With AMSET without the carriers' screening of phonons (r²SCAN's bands fitted to HSE06's, with spin-orbit coupling), we obtain for KBaBiUO₇ (Ama2) an electron mobility at 900 K (AMSET) of 1 cm²/(V s), an AMSET power factor at 900 K and optimal electron doping of 1.2 μW/(cm K²), an n-type Seebeck coefficient S (10¹⁹ cm⁻³, 900 K, AMSET) of -425 μV K⁻¹, a zT_max (n-type, 900 K, assumed κ_lat) of 0.11, an AMSET-calculated n-type mobility at 900 K along the axis with the second-highest mobility of 2 cm²/(V s) and a polar optical phonon scattering rate of electrons in the pure crystal at 900 K of 737.1 per ps.